DFT results

- Mg2Al2Se5 in P-3m1, trigonal: SevenNet-l3i5+D3(BJ) (machine-learned potential) conventional cell volume (9 atoms) 206.5 Å³, volume per atom 22.94 Å³
- TiCo2PtH in P4/mmm, tetragonal: DFT (r2SCAN) volume of the conventional unit cell (5 atoms) 52.90 Å³, volume per atom 10.58 Å³
- Fe3Al2Si4 in Cmcm, orthorhombic: optB86b-vdW cell volume V 445.7 Å³, number of formula units Z 4
- Si5Ge3 in P-43m, cubic: GFN1-xTB (tight binding) unit cell volume 182.7 Å³, number of formula units Z 1
- BaHf(PO4)2 in C2/m: hybrid DFT (HSE06) unit cell volume (24 atoms) 362.4 Å³
- Li4NiFe3O8 in C2, monoclinic: DFT (r2SCAN) unit cell volume (Z = 2) 279.4 Å³, volume per atom 8.730 Å³
- Y2MgPd3 in P-3m1: DFT (r2SCAN) unit-cell volume 237.8 Å³, number of atoms in the cell 12
- Y4Co in Fdd2, orthorhombic: DFT (r2SCAN) conventional cell volume 1179 Å³, number of formula units Z 8, volume per atom 29.47 Å³
- Co6Rh in R-3, rhombohedral: DFT (r2SCAN) unit cell volume (hexagonal axes, 21 atoms) 240.2 Å³
- Ba2NiUO6 in Fm-3m, cubic: r2SCAN+U conventional cell volume (Z = 4) 582.8 Å³
- Pt2CoPdNi12 in Fmm2: PET-OMat-S (machine-learned potential) cell volume 754.4 Å³, number of formula units Z 4
- Cs2KMnF6 in I4/mmm, tetragonal: r2SCAN+U conventional cell volume (20 atoms) 369.6 Å³, volume per atom 18.48 Å³
- TiNiGe4 in F222, orthorhombic: r2SCAN+rVV10 volume of the unit cell (Z = 4) 371.8 Å³
- WTiO4 in P-4m2, tetragonal: DFT-PBEsol unit cell volume (Z = 1) 58.19 Å³
- Ti9In2GaN3 in P-3m1: PET-OMat-S (machine-learned potential) unit cell volume (Z = 1) 218.2 Å³, volume per atom 14.55 Å³
- RbYO2 in R-3m, rhombohedral: hybrid DFT (HSE06) conventional cell volume (hexagonal axes) 204.6 Å³, number of formula units Z 3